| crystal | space group | system | method | remark | mean electron effective mass [electron masses] |
|---|---|---|---|---|---|
| In2TiF6 | P-3m1 | - | r2SCAN+U | - | 16.00 |
| MgLa2ZrO6 | R-3 | +1.5% biaxial strain in the (0001) plane | r2SCAN+rVV10 | doubtful | 2.04 |
| Sr2LaSbO6 | Fm-3m | - | DFT-r2SCAN | - | 0.39 |
| cubic KYRuH₆ | F4̄3m, #216 | - | DFT-r2SCAN | - | 0.80 |
| monoclinic CdSb₂F₈ | C2/m, #12 | - | r2SCAN+rVV10 | - | 1.20 |
| Cs4H2ClF | Imma | - | r2SCAN+rVV10 | - | 1.10 |
| C12H14Cl2 | P21/c | - | r2SCAN+rVV10 | - | 1.40 |
| rhombohedral InAl₃O₆ | R3̄, #148 | - | DFT-PBEsol | - | 0.36 |
| tetragonal aurous chloride | I4₁/amd, #141 | - | DFT-PBEsol | - | 0.17 |
| Al3N2P | Cmc21 | - | HSE12s | - | 0.37 |
| cubic YSeCl | F4̄3m, #216 | - | PBEsol+SOC | - | 0.72 |
| orthorhombic Cs₂Li₃AlO₄ | Ibam, #72 | - | DFT-r2SCAN | - | 0.74 |
| MnTiF6 | P-1 | -2% biaxial strain in the (010) plane | HSE12s | doubtful | 6.24 |
| wattersite (Hg₅CrO₆) | - | - | r2SCAN+U | - | 0.41 |
| triclinic RbPuO₃(SeO₃) | P1, #1 | - | DFT-r2SCAN | - | 48.00 |
| KNiAu3(CN)6 | P312 | - | DFT-r2SCAN | - | 0.38 |